With HSE, we obtain for the (100) surface of SmRh2Ge2 (I4/mmm) (4.1 Å film) a workfunction of 4.2 eV. Calculations on tetragonal MnAu6Ge (I4/mmm) with r²SCAN yield an intensity reflection coefficient at 450 nm of 54 %, an intensity reflection coefficient at 550 nm of 55 %, an intensity reflection coefficient at 633 nm of 63 % and an intensity reflection coefficient at 650 nm of 64 %. Calculations on tetragonal Y3Cu2In (P4/mmm) with r²SCAN yield a compression modulus of 70 GPa. Calculations on hexagonal Hf2WB6 (P6/mmm) with r²SCAN yield a lightness (L*) of 76, a CIELAB red-green coordinate a* of 3, a CIELAB b* of 9 and a CIELAB chroma C* of 10.